Computed values

We ran DFT-r2SCAN on SrMg2Au2Ga2 [R-3m] and found that its plasma frequency ω<sub>p</sub> is 5.30 eV, its square root of the mean-square Fermi velocity is 7.58 ×10⁵ m/s, its λ × ρ<sub>0</sub> is 14.2 ×10⁻¹⁶ Ω m², its lowest Drude plasma frequency is 3.94 eV, its largest principal value of ω<sub>p</sub> is 5.86 eV and its ρλ along the most favorable axis is 12.4 ×10⁻¹⁶ Ω m².
When Hf<sub>2</sub>Co<sub>2</sub>Cu [Immm, No. 71] is calculated with DFT-r2SCAN, the plasma frequency ω<sub>p</sub> is 3.49 eV, the square root of the mean-square Fermi velocity is 3.26 ×10⁵ m/s, the λ × ρ<sub>0</sub> is 14.6 ×10⁻¹⁶ Ω m², the lowest Drude plasma frequency is 2.84 eV, the largest principal value of ω<sub>p</sub> is 4.39 eV and the ρλ along the most favorable axis is 10.1 ×10⁻¹⁶ Ω m².
When NaCl-type holmium bismuthide is calculated with r2SCAN+rVV10, the plasma frequency ω<sub>p</sub> is 2.40 eV, the square root of the mean-square Fermi velocity is 7.63 ×10⁵ m/s and the λ × ρ<sub>0</sub> is 66.3 ×10⁻¹⁶ Ω m².
When Zr<sub>5</sub>Zn<sub>3</sub> [Cmmm, No. 65] is calculated with DFT-r2SCAN, the plasma frequency ω<sub>p</sub> is 2.94 eV, the square root of the mean-square Fermi velocity is 3.04 ×10⁵ m/s, the λ × ρ<sub>0</sub> is 18.2 ×10⁻¹⁶ Ω m², the lowest Drude plasma frequency is 2.50 eV, the largest principal value of ω<sub>p</sub> is 3.33 eV and the ρλ along the most favorable axis is 14.2 ×10⁻¹⁶ Ω m².
We ran DFT-r2SCAN on Na<sub>2</sub>PaTi<sub>2</sub>S<sub>6</sub> [C2/m, No. 12] and found that its plasma frequency ω<sub>p</sub> is 0.48 eV, its square root of the mean-square Fermi velocity is 1.02 ×10⁵ m/s, its λ × ρ<sub>0</sub> is 228 ×10⁻¹⁶ Ω m², its lowest Drude plasma frequency is 0.03 eV, its largest principal value of ω<sub>p</sub> is 0.61 eV and its ρλ along the most favorable axis is 149 ×10⁻¹⁶ Ω m².
When Pd8In2Te [P4/mmm] is calculated with DFT-r2SCAN, the plasma frequency ω<sub>p</sub> is 3.12 eV, the square root of the mean-square Fermi velocity is 4.90 ×10⁵ m/s, the λ × ρ<sub>0</sub> is 28.5 ×10⁻¹⁶ Ω m², the lowest Drude plasma frequency is 3.04 eV, the largest principal value of ω<sub>p</sub> is 3.28 eV and the ρλ along the most favorable axis is 27.2 ×10⁻¹⁶ Ω m².
When V3Mo2Cr [Cmmm] is calculated with DFT-r2SCAN, the plasma frequency ω<sub>p</sub> is 4.59 eV, the square root of the mean-square Fermi velocity is 3.70 ×10⁵ m/s, the λ × ρ<sub>0</sub> is 9.76 ×10⁻¹⁶ Ω m², the lowest Drude plasma frequency is 3.82 eV, the largest principal value of ω<sub>p</sub> is 5.05 eV and the ρλ along the most favorable axis is 8.17 ×10⁻¹⁶ Ω m².
When Y<sub>8</sub>Pd<sub>2</sub>Zn [C2/m, No. 12] is calculated with DFT-r2SCAN, the plasma frequency ω<sub>p</sub> is 2.22 eV, the square root of the mean-square Fermi velocity is 2.27 ×10⁵ m/s, the λ × ρ<sub>0</sub> is 24.1 ×10⁻¹⁶ Ω m², the lowest Drude plasma frequency is 1.89 eV, the largest principal value of ω<sub>p</sub> is 2.47 eV and the ρλ along the most favorable axis is 20.0 ×10⁻¹⁶ Ω m².
When ScCu<sub>6</sub>Ga<sub>4</sub> [P-6m2, No. 187] is calculated with DFT-r2SCAN, the plasma frequency ω<sub>p</sub> is 5.52 eV, the square root of the mean-square Fermi velocity is 7.12 ×10⁵ m/s, the λ × ρ<sub>0</sub> is 12.4 ×10⁻¹⁶ Ω m², the lowest Drude plasma frequency is 5.23 eV, the largest principal value of ω<sub>p</sub> is 6.07 eV and the ρλ along the most favorable axis is 9.76 ×10⁻¹⁶ Ω m².
We ran DFT-r2SCAN on Ag<sub>4</sub>BiSb [F-43m, No. 216] and found that its plasma frequency ω<sub>p</sub> is 5.66 eV, its square root of the mean-square Fermi velocity is 9.08 ×10⁵ m/s and its λ × ρ<sub>0</sub> is 14.7 ×10⁻¹⁶ Ω m².